First-principles data

formula	space group	case	functional	remark	result	experimental value
rhombohedral ordered Mg₀.₅Zn₀.₅MnO₃	R3, no. 146	at 600 K	r2SCAN+U	-	phononic part of the thermal conductivity 5.3 W/(m K); isotopically pure κ_ph 5.3 W/(m K); lattice thermal conductivity at a crystallite size of 100 nm 3.7 W/(m K); thermal diffusivity of the lattice 1.4 mm²/s; constant-volume volumetric heat capacity ρc_v 3.89 MJ/(m³ K); heat-capacity-weighted anharmonic phonon linewidth as a percentage of frequency 2.6	-
Y3Cu	P4/mmm	-	HSE06	doubtful: it includes the strain energy of another functional's geometry	ΔE_f -0.09 eV atom⁻¹	-
rhombohedral Ta₂GaC	R3̄m, no. 166	-	PBEsol	-	density of electronic states g(E) within roughly 0.2 eV on either side of the Fermi level 0.458 states/eV per atom; average electron speed at the Fermi level 5.103 10⁵ m/s; direction-averaged ω_p 5.209 eV; basal-plane Drude plasma energy ħω_p 5.302 eV; unscreened plasma frequency along c 5.020 eV; ρ_0λ averaged over transport directions 11.35 10⁻¹⁶ Ω m²	-
orthorhombic MnCr₂TeO₈(100) surface	Cmmm, no. 65	9.5 Å film	HSE06	not the ground state	largest local magnetic moment (spin contribution) 2.802 μ_B	-
tetragonal Y₄Si₂O₇S₃	I4₁/amd, no. 141	substitutional Mg on the Y site, site 16h at 0 0.01 0.34	r2SCAN with HSE06 band edges	further charges may be stable	acceptor level (0/-1) above E_v 0.93 eV; acceptor level (0/-1) below E_c 2.60 eV	-
tetragonal RbTaN₂	I4̄2d, no. 122	-	r2SCAN shifted to the HSE06 gap	-	long-wavelength refractive index 2.25; ε_∞ 5.06; index of refraction n for 589 nm light 2.38; long-wavelength birefringence 0.002; 589 nm birefringence 0.006; V_d 12	-
cubic Sr₂NiTaO₆	Fm3̄m, no. 225	-	r2SCAN+U	-	K_0 160 GPa	-
rhombohedral CdInSbTe	R3m, no. 160	Sb vacancy defect	r2SCAN+rVV10 with HSE06 band edges	further charges may be stable	transition level (+1/-1) above E_v 0.34 eV; transition level (+1/-1) below E_c 0.48 eV	-
orthorhombic AgCuS	Pnma, no. 62	p-type conduction	r2SCAN+SOC	The undoped crystal's own electrons and holes change the coefficient by 10 μV/K or more up to 10¹⁸ per cm³ at 600 K and up to 10¹⁹ at 900 K, and the second set's often at heavier doping and lower temperature too. Those values, of which some even have their sign reversed, hang on the gap, and on giving electrons and holes the same relaxation time. r2SCAN usually makes a gap too narrow	maximum PF/τ at 300 K 11 ×10¹⁰ W/(m K² s); maximum PF/τ at 600 K 35 ×10¹⁰ W/(m K² s); maximum PF/τ at 900 K 62 ×10¹⁰ W/(m K² s)	-
orthorhombic LaAsS₃	Pna2₁, no. 33	-	r2SCAN	-	ΔE_f -1.33 eV atom⁻¹	-
Li2AlH5	Cmcm	-	r2SCAN	-	m_e* (DOS) 0.90 m₀; CB effective density of states at 300 K 2.1e+19 per cm³; energy offset of the second conduction band from the first 1.23 eV; hole eff. mass 1.4 m₀; hole density-of-states effective mass 2.1 m₀; hole effective density of states (Nv) at 300 K 7.4e+19 per cm³	-
Os2GeSi2	Pbcn	-	PBEsol	-	K_0 227 GPa	-
tetragonal MgIn₂SnAs₄	I4̄2m, no. 121	electron transport	r2SCAN+SOC	The undoped crystal's own electrons and holes change the coefficient by 10 μV/K or more up to 10¹⁸ per cm³ at 900 K, and the second set's often at heavier doping and lower temperature too. Those values hang on the gap, and on giving electrons and holes the same relaxation time. r2SCAN usually makes a gap too narrow. HSE06 gives these bands a gap of 0.85 eV	maximum PF/τ at 300 K 0.86 ×10¹⁰ W/(m K² s); maximum PF/τ at 600 K 2.4 ×10¹⁰ W/(m K² s); maximum PF/τ at 900 K 5.5 ×10¹⁰ W/(m K² s)	-
orthorhombic Sr₂Au₆SiAs	Pmmn, no. 59	-	r2SCAN	-	density of states at the Fermi level 0.38 per eV per atom	-
trigonal Ga₄NP₃	P3m1, no. 156	-1% uniaxial strain along [1-100]	MACE-MPA-0 (machine-learned potential)	-	average volume per atom 18.5 Å³/atom	-
monoclinic WRh₂Pt₄	C2/m, no. 12	-	r2SCAN	-	C11 425 GPa; C12 237 GPa; C13 191 GPa; C22 412 GPa; C23 227 GPa; C33 434 GPa	-
monoclinic Y₅BiSe₅	C2/m, no. 12	-	r2SCAN+rVV10	-	average atomic basin volume of yttrium from Bader analysis 16.0 Å3; average atomic basin volume of bismuth from Bader analysis 39.7 Å3; average atomic basin volume of selenium from Bader analysis 35.6 Å3	-
monoclinic SrMoF₆	C2/m, no. 12	-	HSE03	-	largest local magnetic moment (spin contribution) 1.257 μ_B	-
Ge/Si on Si0.40625Ge0.59375(001)	-	-	HSE06+SOC	-	conduction-band edge of the second layer above that of the first layer -0.695 eV; valence-band edge of the first layer above that of the second layer 0.736 eV; calculated energy gap of the first layer 0.691 eV; calculated energy gap of the second layer 0.732 eV	the interface of Si with Ge: conduction band offset 0.24 eV (in size, 298 K, n-Ge on p-Si heterojunction, capacitance-voltage), valence band offset 0.4 eV (in size, (111) face, Si deposited on cleaved Ge(111), photoemission)
Ba2LaV3O11	P21/c	-	r2SCAN	-	energy above hull (E_hull) 6 meV per atom; cohesive energy of the solid 6.26 eV atom⁻¹; density 4.61 g/cc	-
trigonal KNaTeO₃·3H₂O	P31c, no. 159	-	r2SCAN	-	specific heat c_v at 298 K 0.761 J/g·K	-
Ni3Zn	I4/mmm	-	r2SCAN	-	real dielectric function ε_1(633 nm) -14; imaginary part of the dielectric constant at a wavelength of 633 nm 22	-
Na2CuCrF7	Pnma	(110) surface, ending in half a plane of F over F, F, 2 F, 2 F, Na4Cu2Cr2, 2 F, 2 F, F, F, 2 F and F	r2SCAN+U	-	mean of the two principal surface stresses (tension positive) 1.3 N/m	-
monoclinic NiPtSe₄	P2/m, no. 10	-	r2SCAN+rVV10	-	Ni 3d orbital occupancy per atom 8.6; barycentre of the filled part of the Ni 3d band referenced to the Fermi energy -2.83 eV; Pt 5d orbital occupancy per atom 8.4; barycentre of the filled part of the Pt 5d band referenced to the Fermi energy -4.41 eV; Se 4p orbital occupancy per atom 4.3; barycentre of the filled part of the Se 4p band referenced to the Fermi energy -3.84 eV	-